Computed values

We ran HSE on Cr5SnS8 (Cm) and found that its calculated E_gap is 0.0 eV.